## Mg2Cd3Te5 (magnesium cadmium telluride) [R-3m]
DFT (PBEsol) results
volume of the unit cell (hexagonal axes): 796.7 Å³
number of formula units Z: 3

## MnAu9Co2 intermetallic [P4/mmm]
DFT (PBEsol) results
volume of the unit cell: 190.5 Å³
number of formula units Z: 1

## PbSn2O3 (lead tin oxide) [P4/nmm]
rev-vdW-DF2 results
volume of the unit cell (12 atoms): 226.1 Å³

## 2H-CuGaO2 [P63/mmc]
r2SCAN meta-GGA results
volume of the unit cell (8 atoms): 87.10 Å³

## TaW2 intermetallic [I4/mmm]
DFT (PBEsol) results
volume of the unit cell (Z = 2): 97.22 Å³
volume per atom: 16.20 Å³

## Nb2VW [P4/mmm]
MACE-MPA-0 (machine-learned potential) results
volume of the unit cell (4 atoms): 66.07 Å³
volume per atom: 16.52 Å³

## GeSb2Se2Te2 [R3m]
rev-vdW-DF2 results
volume of the unit cell (hexagonal axes, Z = 3): 598.1 Å³

## CuNi2SeO6 [P1]
r2SCAN+U results
volume of the unit cell: 98.40 Å³
number of formula units Z: 1
volume per atom: 9.840 Å³

## Pb5S2Se3 [I4/mmm]
HSE06 hybrid DFT results
volume of the unit cell: 565.7 Å³
number of atoms in the cell: 20
volume per atom: 28.29 Å³

## lonsdaleite Si
GFN1-xTB (tight binding) results
volume of the unit cell (4 atoms): 88.11 Å³
volume per atom: 22.03 Å³

## Hf2Ti3C4 (hafnium titanium carbide) [C2/m]
r2SCAN meta-GGA results
volume of the unit cell (Z = 2): 220.7 Å³
volume per atom: 12.26 Å³

## NaLiSc2Se4 (sodium lithium scandium selenide) [I-4]
r2SCAN meta-GGA results
volume of the unit cell (16 atoms): 457.3 Å³

## Cs2InGaTeS3 [C2/c]
r2SCAN+rVV10 results
volume of the unit cell (64 atoms): 2111 Å³
volume per atom: 32.99 Å³

## M'-LuTaO4
DFT (PBEsol) results
volume of the unit cell: 141.6 Å³
number of atoms in the cell: 12

## Ti5Fe16Al4Si3 (titanium iron aluminum silicide) [Immm]
r2SCAN meta-GGA results
volume of the unit cell: 642.3 Å³
number of formula units Z: 2

## CdIn intermetallic [I41/a]
r2SCAN meta-GGA results
volume of the unit cell (Z = 16): 818.2 Å³